DFT results

crystal, symmetry, method, remark, result
MgGeP2, I-42d, vdW-DF-cx, -, unit cell volume (16 atoms) 364.9 Å³; volume per atom 22.80 Å³
B2 Pt1 Rh4, Ima2, r2SCAN, -, volume of the conventional unit cell 341.9 Å³; number of formula units Z 4
Cd3HgTe4, R3m, Stillinger-Weber (force field), -, cell volume V (hexagonal axes) 813.9 Å³; number of atoms in the cell 24; volume per atom 33.91 Å³
Al1 Ta4 W5, P4/mmm, r2SCAN, -, unit cell volume 165.3 Å³; number of formula units Z 1
rock-salt NbC, Fm-3m, PET-MAD-S 1.6 (machine-learned potential), -, unit cell volume 91.13 Å³; number of formula units Z 4; volume per atom 11.39 Å³
Si2 Ta2 Ti1, P4/mbm, LDA, -, volume of the unit cell 148.4 Å³; number of formula units Z 2
Ge1 Sc4 Se3, Cmmm, PET-OMAD-S (machine-learned potential), -, volume of the unit cell (16 atoms) 318.0 Å³; volume per atom 19.87 Å³
FeTaNb2Se10, Pm, r²SCAN+rVV10, -, conventional cell volume 309.3 Å³; number of formula units Z 1
Br2 I3 Ta1, P-1, r²SCAN+rVV10, -, unit-cell volume 431.6 Å³; number of atoms in the cell 12; volume per atom 35.97 Å³
Mg1 O4 Pr2, Cmce, PBEsol, -, cell volume 370.7 Å³; number of formula units Z 4
F2 Na1, C2/m, PBEsol, -, unit cell volume (12 atoms) 153.6 Å³
Ga2 Rh2 Y1, P4/nmm, r2SCAN, -, volume of the unit cell 177.3 Å³; number of formula units Z 2; volume per atom 17.73 Å³
scandium fluoride, R-3c, PET-OMat-S (machine-learned potential), -, unit-cell volume (hexagonal axes) 403.8 Å³; number of atoms in the cell 24
Co1 Nb4 Ta4, I4/mmm, HSE06, -, unit cell volume 307.4 Å³; number of formula units Z 2
Fe1 Ga1 Zr4, P4/mcc, r²SCAN+rVV10, -, unit-cell volume 234.2 Å³; number of formula units Z 2; volume per atom 19.52 Å³
Cs4 Hf5 O12, P-3m1, r²SCANh, -, cell volume 321.1 Å³; number of atoms in the cell 21; volume per atom 15.29 Å³
C3 Hf1 V2, P-3m1, LAK, -, unit cell volume (6 atoms) 61.59 Å³
Pd2AgAs, Fm-3m, r2SCAN, -, cell volume V (16 atoms) 253.7 Å³
BaSr11Cu12Sc12Se36, Imm2, r2SCAN, -, volume of the unit cell (144 atoms) 3285 Å³
Bi1 Cd1 O6 P1 Zn1, Pnma, r2SCAN, -, unit-cell volume (Z = 4) 526.0 Å³
ScAl2N3, I-4m2, PET-OMAD-S (machine-learned potential), -, unit cell volume (12 atoms) 139.7 Å³; volume per atom 11.64 Å³
CsCl-type MgLa, -, rVV10, -, cell volume 62.08 Å³; number of atoms in the cell 2
Ca3 Mg2 Pd4, C2/m, r2SCAN, -, cell volume V (18 atoms) 398.7 Å³
pyrite-type palladium diselenide, -, HSE06, -, unit cell volume (12 atoms) 239.4 Å³
NbN, Fm-3m, LDA, -, conventional cell volume (8 atoms) 83.47 Å³
LiGaSe2, P3m1, LDA, -, unit-cell volume (4 atoms) 88.80 Å³
Al2 Cd1 Zr1, P4/mmm, vdW-DF2, -, unit cell volume 78.80 Å³; number of formula units Z 1
Mn3 Pt1, Pm-3m, LAK, not the ground state; doubtful, conventional cell volume 64.21 Å³; number of atoms in the cell 4
Ge1 S1 Se1, P3m1, PBEsol+D3, -, unit cell volume (Z = 1) 60.30 Å³; volume per atom 20.10 Å³
Pd2 Sn4 Sr3, C2/m, r2SCAN, -, cell volume 487.6 Å³; number of formula units Z 2; volume per atom 27.09 Å³
Ge2 S1 Te1, P4/mmm, PET-OMAD-S (machine-learned potential), -, cell volume 90.85 Å³; number of formula units Z 1
kesterite CZTS, -, r2SCAN, -, cell volume V (Z = 2) 317.3 Å³; volume per atom 19.83 Å³